DFT results

crystal & space group & method & result \\
\hline
O10 Pu1 Ta3 & Fddd & r²SCAN & electron m* (∥ c) 4.3 m_e; effective electron mass in the a direction 19 m_e \\
GeO2 & I4/m & r²SCAN & in-plane (ab) electron effective mass 0.40 m_e; electron m* (∥ c) 0.28 m_e \\